Calculated properties

compound; space group; functional; result
Sr2EuMoO6; P21/c; r²SCAN; "field gradient Vzz (Sr) -4.74 ×10²¹ V/m²; field gradient's asymmetry (Sr) 0.11; quadrupole coupling size (Sr) 35.0 MHz; highest NQR line (Sr) 5.83 MHz; field gradient Vzz (Mo) -2.10 ×10²¹ V/m²; field gradient's asymmetry (Mo) 0.66"
intermetallic Y₂MgPd₃Al₄; P4̄m2, No. 115; r²SCAN; "field gradient Vzz (Y) 5.53 ×10²¹ V/m²; field gradient's asymmetry (Y) 0.30; field gradient Vzz (Mg) -0.45 ×10²¹ V/m²; field gradient's asymmetry (Mg) 0.00; quadrupole coupling size (Mg) 2.15 MHz; highest NQR line (Mg) 0.644 MHz"
intermetallic LaPdIn₆; P4/mmm, No. 123; r²SCAN; "field gradient Vzz (La) 5.86 ×10²¹ V/m²; field gradient's asymmetry (La) 0.00; quadrupole coupling size (La) 29.2 MHz; highest NQR line (La) 6.25 MHz"
Tl3In(AsO4)2; C2/m; r²SCAN; "field gradient Vzz (In) 5.20 ×10²¹ V/m²; field gradient's asymmetry (In) 0.19; quadrupole coupling size (In) 97.1 MHz; highest NQR line (In) 16.1 MHz; field gradient Vzz (As) -4.46 ×10²¹ V/m²; field gradient's asymmetry (As) 0.80"
Cs3LaBi2S6; C2/m; r2SCAN+rVV10; "field gradient Vzz (La) 7.07 ×10²¹ V/m²; field gradient's asymmetry (La) 0.02; quadrupole coupling size (La) 35.2 MHz; highest NQR line (La) 7.55 MHz; field gradient Vzz (Bi) -1.00 ×10²¹ V/m²; field gradient's asymmetry (Bi) 0.10"
intermetallic La₅Rh₃Ga₂; I2₁3, No. 199; r²SCAN; "field gradient Vzz (Rh) 16.1 ×10²¹ V/m²; field gradient's asymmetry (Rh) 0.86; field gradient Vzz (Ga) 2.75 ×10²¹ V/m²; field gradient's asymmetry (Ga) 0.00; quadrupole coupling size (Ga) 11.4 MHz; highest NQR line (Ga) 5.68 MHz"
rutile TaO₂; P4₂/mnm, No. 136; r²SCAN; "field gradient Vzz (Ta) 7.79 ×10²¹ V/m²; field gradient's asymmetry (Ta) 0.12; quadrupole coupling size (Ta) 597 MHz; highest NQR line (Ta) 128 MHz; field gradient Vzz (O) -1.87 ×10²¹ V/m²; field gradient's asymmetry (O) 0.90"
intermetallic LaMg₁₀Ag₂; Fmmm, No. 69; r²SCAN; "field gradient Vzz (La) 3.99 ×10²¹ V/m²; field gradient's asymmetry (La) 0.08; quadrupole coupling size (La) 19.9 MHz; highest NQR line (La) 4.26 MHz; field gradient Vzz (Ag) -3.56 ×10²¹ V/m²; field gradient's asymmetry (Ag) 0.93"
yttrium tin telluride (Y₅SnTe₅); C2/m, No. 12; r2SCAN+rVV10; "field gradient Vzz (Sn) 3.68 ×10²¹ V/m²; field gradient's asymmetry (Sn) 0.05"
sodium iron fluoride (Na₅FeF₈); Cmmm, No. 65; r2SCAN+U; "field gradient Vzz (Fe) 2.41 ×10²¹ V/m²; field gradient's asymmetry (Fe) 0.83"
CsVOF₄; Pnma, No. 62; r²SCAN; "field gradient Vzz (Cs) -4.98 ×10²¹ V/m²; field gradient's asymmetry (Cs) 0.62; quadrupole coupling size (Cs) 0.413 MHz; highest NQR line (Cs) 0.085 MHz; field gradient Vzz (V) 0.66 ×10²¹ V/m²; field gradient's asymmetry (V) 0.34"
strontium silver tantalum oxide (SrAg₂Ta₂O₇); Immm, No. 71; r²SCAN; "field gradient Vzz (Ag) -2.37 ×10²¹ V/m²; field gradient's asymmetry (Ag) 0.97; field gradient Vzz (Sr) -0.28 ×10²¹ V/m²; field gradient's asymmetry (Sr) 0.52; quadrupole coupling size (Sr) 2.05 MHz; highest NQR line (Sr) 0.335 MHz"
intermetallic TaNb₁₂Rh₃; Pmmm, No. 47; r²SCAN; "field gradient Vzz (Ta) 3.49 ×10²¹ V/m²; field gradient's asymmetry (Ta) 0.90; quadrupole coupling size (Ta) 267 MHz; highest NQR line (Ta) 52.3 MHz"
Si₂BP; I4̄2d, No. 122; r²SCAN; "field gradient Vzz (Si) -6.75 ×10²¹ V/m²; field gradient's asymmetry (Si) 0.60; field gradient Vzz (B) 0.029 ×10²¹ V/m²; field gradient's asymmetry (B) 0.00; quadrupole coupling size (B) 0.028 MHz; highest NQR line (B) 0.014 MHz"
scandium platinum gallium silicide (ScPtGaSi); C2/m, No. 12; r²SCAN; "field gradient Vzz (Sc) 2.05 ×10²¹ V/m²; field gradient's asymmetry (Sc) 0.96; quadrupole coupling size (Sc) 10.9 MHz; highest NQR line (Sc) 2.10 MHz; field gradient Vzz (Ga) 2.51 ×10²¹ V/m²; field gradient's asymmetry (Ga) 0.07"
La₂Cu₂AsO₂Te; P4mm, No. 99; r²SCAN; "field gradient Vzz (Te) -4.46 ×10²¹ V/m²; field gradient's asymmetry (Te) 0.00"
rhodium zirconium germanide (Rh₂ZrGe); Cmcm, No. 63; r²SCAN; "field gradient Vzz (Ge) 4.57 ×10²¹ V/m²; field gradient's asymmetry (Ge) 0.50; quadrupole coupling size (Ge) 21.7 MHz; highest NQR line (Ge) 3.54 MHz"
KTeO₂Br; P2₁/m, No. 11; r²SCAN; "field gradient Vzz (Br) 9.58 ×10²¹ V/m²; field gradient's asymmetry (Br) 0.01; quadrupole coupling size (Br) 71.5 MHz; highest NQR line (Br) 35.8 MHz"
CrGePO; P4/nmm, No. 129; r²SCAN; "field gradient Vzz (Cr) -0.22 ×10²¹ V/m²; field gradient's asymmetry (Cr) 0.21; quadrupole coupling size (Cr) 0.802 MHz; highest NQR line (Cr) 0.404 MHz; field gradient Vzz (Ge) -2.84 ×10²¹ V/m²; field gradient's asymmetry (Ge) 0.04"
CoTe; P63/mmc; r²SCAN; "field gradient Vzz (Co) 2.44 ×10²¹ V/m²; field gradient's asymmetry (Co) 0.46; quadrupole coupling size (Co) 24.8 MHz; highest NQR line (Co) 5.20 MHz; field gradient Vzz (Te) -12.6 ×10²¹ V/m²; field gradient's asymmetry (Te) 0.90"
cadmium zinc sulfide (CdZn₃S₄); P4̄3m, No. 215; r²SCAN; "field gradient Vzz (Cd) 0.00 ×10²¹ V/m²; field gradient Vzz (Zn) -1.59 ×10²¹ V/m²; field gradient's asymmetry (Zn) 0.00; quadrupole coupling size (Zn) 4.70 MHz; highest NQR line (Zn) 1.41 MHz; field gradient Vzz (S) -1.75 ×10²¹ V/m²"
cesium cadmium hafnium sulfide (Cs₂CdHfS₄); Fddd, No. 70; r2SCAN+rVV10; "field gradient Vzz (Cs) 4.65 ×10²¹ V/m²; field gradient's asymmetry (Cs) 0.25; quadrupole coupling size (Cs) 0.386 MHz; highest NQR line (Cs) 0.082 MHz; field gradient Vzz (Cd) -7.37 ×10²¹ V/m²; field gradient's asymmetry (Cd) 0.10"
α-Pu₂O₃; -; r2SCAN+U; "field gradient Vzz (O) -0.75 ×10²¹ V/m²; field gradient's asymmetry (O) 0.52; quadrupole coupling size (O) 0.464 MHz; highest NQR line (O) 0.133 MHz"
francium yttrium silver fluoride (Fr₂YAgF₆); Fm3̄m, No. 225; r²SCAN; "field gradient Vzz (Fr) 0.00 ×10²¹ V/m²; field gradient Vzz (Ag) 0.00 ×10²¹ V/m²; field gradient Vzz (Y) 0.00 ×10²¹ V/m²; field gradient Vzz (F) 2.80 ×10²¹ V/m²; field gradient's asymmetry (F) 0.00"